DFT results

Within r2SCAN, Cd3Si13P12Cl10 (P31m) is found to have a magnetic moment of 0.00 μB per formula unit.

Within PBE+U, AgCuCrF6 (P42nm) (remark: another spin order may be lower) is found to have a magnetic moment of 2.00 μB per formula unit.

Within HSE06, Rb3AsSe4 (Pnma) is found to have a total magnetic moment per formula unit of 0.00 Bohr magnetons.

La3Lu (Pm-3m) was studied in PBE, where its magnetic moment per formula unit equals 0.00 μB.

Within r2SCAN, BaMn3S4 (Pnma) is found to have a total magnetic moment per formula unit of 0.00 μB.

Within r2SCAN, Y2SbTe2 (Ibam) is found to have a magnetic moment of 0.00 μB/formula unit.

Within HSE06+D3, TiSn3O8 (Immm) is found to have a total spin moment of 0.00 μB per formula unit.

Cd2AsCl2 (P21/c) was studied in r2SCAN, where its total spin moment equals 0.00 μB/formula unit.

Nb6CoPt (Pm-3) was studied in PBEsol, where its total spin moment equals 0.48 μB/formula unit.

Rb2CdSiTe4 (C2) was studied in r2SCAN+rVV10, where its magnetic moment equals 0.00 μB/formula unit.

Within r2SCAN, Th2AlC (P6_3/mmc) is found to have a net magnetic moment of 0.00 μB/formula unit.

Within r2SCAN, monoclinic Sr2CdWO6 is found to have a magnetic moment per formula unit of 0.00 μB.

Within r2SCAN, TiW2Re (Immm) is found to have a total spin moment of 0.00 μB/formula unit.

LaGeI (P4/nmm) was studied in r2SCAN+rVV10, where its net moment per formula unit equals 0.00 μB.

PrAg2Sn2 (I4/mmm) was studied in r2SCAN+rVV10 (remark: 4f moments left out), where its net moment per formula unit equals 0.00 μB.

Within r2SCAN, CsIr2Ge2 (I4/mmm) is found to have a total magnetic moment per formula unit of 0.00 Bohr magnetons.

Within r2SCAN, CrNbHfN3 (P3m1) (remark: not the ground state) is found to have a total magnetic moment of 0.00 μB per formula unit.

Within r2SCAN+rVV10, CaLa2Te4 (I-42d) is found to have a magnetic moment of 0.00 μB per formula unit.

Within HSEsol, AgScP2Se6 (P-31c) is found to have a total spin moment of 0.00 μB/formula unit.

Sc3ZrGe3 (R3c) was studied in r2SCAN (remark: the magnetic order is undecided), where its total magnetic moment equals 0.4 μB per formula unit.

Tl4Cu5Sc9S18 (P31m) was studied in r2SCAN+rVV10, where its magnetic moment equals 0.00 μB per formula unit.

Ag2CdSiTeSe3 (Cm) was studied in r2SCAN+rVV10, where its total magnetic moment equals 0.00 μB/formula unit.

Within r2SCAN, GaTi2SiN5 (C2/c) is found to have a magnetic moment of 0.00 μB per formula unit.

ScRh3H2 (R3m) was studied in r2SCAN, where its total magnetic moment equals 0.00 μB/formula unit.